LDA run on CBrN (space group P4/nmm, no. 129) finished: average electron effective mass = 0.83 mₑ
r²SCAN+D3(BJ)-ATM run on AlAgTe2 (space group R-3m, no. 166) (remark: without LO-TO splitting) finished: highest Γ-point phonon frequency = 312 1/cm
HSE06 run on La7TcBr12 (space group R-3) finished: maximum absolute local magnetic moment on Tc (atomic-sphere integration) = 0.24 μ_B, maximum absolute local magnetic moment on La (atomic-sphere integration) = 0.20 μ_B
r²SCAN run on HgMg38S39(110) (space group P4, no. 75) finished: specific surface energy = 0.57 J/m2
r²SCAN run on Zr5Si2P2 (space group Cmce, no. 64) finished: elastic stiffness C11 = 301 GPa, elastic stiffness C12 = 76.7 GPa, elastic stiffness C13 = 74.3 GPa, elastic stiffness C22 = 287 GPa, elastic stiffness C23 = 60.1 GPa, elastic stiffness C33 = 288 GPa
r²SCAN+U run on Er2CuS2O14Se2 (space group P-1, no. 2) finished: volume per atom = 13.0 Å3/atom
r²SCAN+rVV10 run on KTl3Pu2Se6 (space group C2/m) finished: number of 3p electrons per potassium atom in filled states = 6.0, centre of gravity of the occupied K 3p states with respect to the top of the valence band = -13.41 eV, number of 6s electrons per thallium atom in filled states = 1.9, centre of gravity of the occupied Tl 6s states with respect to the top of the valence band = -4.55 eV, number of 6p electrons per thallium atom in filled states = 1.0, number of 6d electrons per plutonium atom in filled states = 2.3
r²SCAN, from the optical spectrum run on B2 ScZn (space group Pm-3m) finished: intraband plasma frequency = 4.76 eV
r²SCAN run on TaAlCa2O6(010) (space group P2_1/c, no. 14), 5.4 Å film finished: specific surface energy = 1.36 J/m2
r²SCAN run on Ti6OS2 (space group C2/m, no. 12) finished: ε_2 at 3 eV excluding the intraband (Drude) term = 14, ε_2 at 5 eV excluding the intraband (Drude) term = 7.3
r²SCAN+SOC run on AuPtLaSi2(100) (space group P4/nmm, no. 129), 12.9 Å film finished: theoretical band gap = 0.00 eV
r²SCAN run on CoTa2As (space group P2_1/m, no. 11) finished: number of 5d electrons per tantalum atom in filled states = 4.1, occupied Ta 5d band centre relative to E_F = -2.88 eV, number of 3d electrons per cobalt atom in filled states = 7.8, occupied Co 3d band centre relative to E_F = -2.33 eV, number of 4s electrons per arsenic atom in filled states = 1.5, occupied As 4s band centre relative to E_F = -13.05 eV
r²SCAN run on CuSi2P3(312) (space group Imm2, no. 44) finished: specific surface energy = 0.99 J/m2
PBEsol run on AgBaSbSe3(001) (space group P2_1/m, no. 11), 9.0 Å film finished: specific surface energy = 0.34 J/m2
AMSET (on r²SCAN's bands) run on ZnCd2S3 (space group Imm2, no. 44) finished: μ_n in the cell = 269.3 cm² V⁻¹ s⁻¹, μ_p in the cell = 22.9 cm² V⁻¹ s⁻¹
PBEsol run on LuSb2O4Cl (space group P4/mmm, no. 123) finished: average electron effective mass = 0.25 mₑ